Simulation summary

Formula	Space group	System	Theory	Remark	Top optical phonon [cm⁻¹]
trigonal Ba3Cu2RuO9	P-3m1, #164	-	r2SCAN	without LO-TO splitting	601
rhombohedral Y6CoO12	R-3, #148	on the lattice of Sc6CoO12	r2SCAN	without LO-TO splitting	762
monoclinic ZnN2F2	C2/m, #12	at 2 GPa	HSE06+D3(BJ)	without LO-TO splitting	2490
rhombohedral KIrS2	R-3m, #166	-	LDA	without LO-TO splitting	351